Q: What does r²SCAN+rVV10 with HSE06 band edges give for a lithium-for-mercury substitution in ordered Hg0.25Cd0.75Cl2 [R-3m] (in equilibrium with the host's decomposition products) (remark: further charges may be stable)?
A: The energy of defect formation with the Fermi level at the gap centre is 0.61 eV.

Task: estimate the r²SCAN with HSE06 band edges result for Pb on Bi's site in monazite-type BiPO4 [P21/c] (in the growth that favours it most) (remark: further charges may be stable).
Answer: energy of defect formation with the Fermi level at the gap centre -0.16 eV

Q: What does r²SCAN with HSE06 band edges give for a neodymium-for-indium substitution in indium tellurate (In2TeO6) [P321] (3e site at (0.37, 0, 0), most favorable growth conditions for the defect)?
A: The energy of defect formation with the Fermi level at the gap centre is 0.24 eV.

Task: estimate the r²SCAN with HSE06 band edges result for Zn on Ag's site in AgZn3GaS5 [P1] (site 1a at 0 0 0, in the growth that favours it most).
Answer: energy of defect formation with the Fermi level at the gap centre 0.20 eV

Task: estimate the r²SCAN+rVV10 with HSE06 band edges result for Cl on S's site in Zn2P2S6 [C2/m] (site 8j at 0.25 0.33 0.25, in the growth that favours it most).
Answer: energy of defect formation with the Fermi level at the gap centre 1.18 eV

Task: estimate the r²SCAN with HSE06 band edges result for an oxygen-site vacancy in Sr4Bi2O9 [P21/c] (position 4e, fractional coordinates 0.09, 0.21, 0.55, with the crystal's decomposition phases as atomic reservoirs).
Answer: energy of defect formation with the Fermi level at the gap centre -0.16 eV

Q: What does r²SCAN with HSE06 band edges give for the lithium interstitial in silver orthothiophosphate (Ag3PS4) [Pmn21] (growth conditions most conducive to defect formation) (remark: further charges may be stable)?
A: The energy of defect formation with the Fermi level at the gap centre is 1.01 eV.

Task: estimate the r²SCAN with HSE06 band edges result for Se on Cd's site in CdZn3Se4 [P-43m] (in the growth that favours it most) (remark: further charges may be stable).
Answer: energy of defect formation with the Fermi level at the gap centre 1.67 eV